First-principles data

Compound	Space group	Theory	Volume of the conventional unit cell [Å³]	Number of atoms in the cell	Volume per atom [Å³]
CaYSb	P4/nmm, no. 129	PBEsol	173.9	6	28.98